Simulation summary

At the N12 level, Cl₅Cs₂ISn in I4mm, No. 107 (on the lattice of Cs2GeCl5I) shows a lowest optical phonon at the zone centre (negative if imaginary) of -32.89 cm⁻¹, a mean electronic relative permittivity of 2.971 and a long-wavelength refractive index (mean over directions) of 1.724.
At the PET-MAD-S 1.6 (machine-learned potential) level, VRu2Zn in P4/mmm (-1% uniaxial strain along [110]) shows a lowest optical phonon at the zone centre (negative if imaginary) of 121.5 cm⁻¹.
According to PBEsol, Zr2S in P63/mmc (+0.75% uniaxial strain along [0001]) has a lowest optical phonon at the zone centre (negative if imaginary) of 76.86 cm⁻¹.
At the r2SCAN level, LaNiPtZn in R3m, No. 160 (remark: doubtful: differences from other cells or methods may come from unequal k-meshes, smearings or other settings) shows a lowest optical phonon at the zone centre (negative if imaginary) of 75.07 cm⁻¹.
At the PET-OMat-S (machine-learned potential) level, Ba₂CoCu₂O₂S₂ in I4/mmm, No. 139 (at 6 GPa) (remark: doubtful: it relaxed to a cell whose proportions differ from the given one's by over 8%) shows a lowest optical phonon at the zone centre (negative if imaginary) of 57.54 cm⁻¹.
At the vdW-DF3-opt1 level, HfNb₂ in P-6m2, No. 187 shows a lowest optical phonon at the zone centre (negative if imaginary) of -94.95 cm⁻¹.
At the r2SCAN level, CsO₄Rb₂Re in I-4, No. 82 shows a lowest optical phonon at the zone centre (negative if imaginary) of 53.82 cm⁻¹.
According to r²SCAN+rVV10, PdO2F2 in P-1 has a lowest optical phonon at the zone centre (negative if imaginary) of 135.5 cm⁻¹.